Simulation summary

## ZrBa₂O₃ (space group Immm)
DFT (r2SCAN) results
unsigned quadrupole coupling constant (QCC) of Zr: 86.7 MHz
highest NQR transition frequency for Zr: 25.5 MHz

## V₂EuBa₂O₈ (space group R-3m)
DFT (r2SCAN) results
unsigned quadrupole coupling constant (QCC) of Eu: 506 MHz
highest NQR transition frequency for Eu: 152 MHz
V-site Vzz: -0.40 ×10²¹ V/m²
vanadium electric field gradient (EFG) asymmetry parameter: 0.00
unsigned quadrupole coupling constant (QCC) of V: 0.500 MHz
highest NQR transition frequency for V: 0.107 MHz

## PdFeY₂C (space group P4/mmm)
DFT (r2SCAN) results
unsigned quadrupole coupling constant (QCC) of Pd: 68.1 MHz
highest NQR transition frequency for Pd: 20.4 MHz
C-site Vzz: -2.25 ×10²¹ V/m²
carbon electric field gradient (EFG) asymmetry parameter: 0.00

## Fe₂MgBa₂B₂P₄O₁₈ (space group P-1)
r²SCAN+U results
unsigned quadrupole coupling constant (QCC) of Mg: 27.6 MHz
highest NQR transition frequency for Mg: 7.80 MHz
Fe-site Vzz: 12.5 ×10²¹ V/m²
iron electric field gradient (EFG) asymmetry parameter: 0.26
B-site Vzz: -1.18 ×10²¹ V/m²
boron electric field gradient (EFG) asymmetry parameter: 0.22